When amorphous W64Mo36 alloy is calculated with r2SCAN (remark: a learned potential made the glass; some cells are partly ordered), the vibrational entropy at room temperature is 4.38 k_B per atom and the zero-point energy per atom is 27.5 meV/atom.